Calculated properties

compound & symmetry & functional & remark & magnetic moment per formula unit [μB] \\
\hline
Ir2Au4Be2Al & I4/mmm & r²SCAN & - & 0.00 \\
monoclinic Pd$_3$Te$_4$ & C2/m & r²SCAN & - & 0.00 \\
triclinic BaSbSe$_2$F & P$\bar{1}$ & r²SCAN+rVV10 & - & 0.00 \\
orthorhombic RbCu$_2$CoO$_3$ & Pnma & PBE+U & another spin order may be lower & 4.00 \\
orthorhombic Na$_2$Si$_2$Se$_5$ & Cmcm & r²SCAN+rVV10 & - & 0.00 \\
monoclinic FeAuTe$_4$ & C2/m & r²SCAN+rVV10 & - & 2.6 \\
tetragonal Fe$_4$Co$_5$ & I4/mmm & r²SCAN & - & 20.69 \\
orthorhombic Ca$_3$GeO & Pnma & r²SCAN & - & 0.00 \\
trigonal Ru$_3$Cu$_2$Ag & P3m1 & r²SCAN & another spin order may be lower & 1.23 \\
tetragonal LaCo$_2$Ge$_2$ & I4/mmm & r²SCAN & - & 0.00 \\
cubic ZnIn$_2$Se$_4$ & Fd$\bar{3}$m & r²SCAN+rVV10 & - & 0.00 \\
Er4Cu(C2O4)2(HPO3)4(OH)·7H2O & P1 & r²SCAN & 4f moments left out & 0.00 \\
tetragonal SrAu$_2$O$_2$ & I4$_1$/amd & r²SCAN+rVV10 & - & 0.00 \\
tetragonal NaWSi$_2$ & I4/mmm & r²SCAN & - & 0.00 \\
tetragonal Fe$_4$Co$_2$SiP & P$\bar{4}$m2 & r²SCAN+rVV10 & - & 11.01 \\
RaAg2S2 & I41/amd & r²SCAN+rVV10 & - & 0.00 \\